Crystal  Space group  Theory  Bulk modulus [GPa]
Pd4Ag3Zn  I4/mmm  r²SCAN  141
YNi₆Zn₆  Immm, orthorhombic  r²SCAN  142
Hf₂Ni₂Sn  P4/mbm, tetragonal  r²SCAN  155
Sr₂Ca₂P₂O  I4/mmm, tetragonal  r²SCAN  61